compound; symmetry; method; result
monoclinic Pb3CdSe4; C2/m; PBEsol; "unit cell volume 429.6 Å³; number of atoms in the cell 16"
tetragonal Ta2Zr5; I4/mmm; HISS; "unit cell volume 310.0 Å³; number of atoms in the cell 14"
orthorhombic Ga4AlP4Sb; Imm2; GFN1-xTB (tight binding); "volume of the unit cell 462.8 Å³; number of atoms in the cell 20; volume per atom 23.14 Å³"
cubic Cd2C; Fm-3m; PBEsol; "cell volume 194.2 Å³; number of formula units Z 4"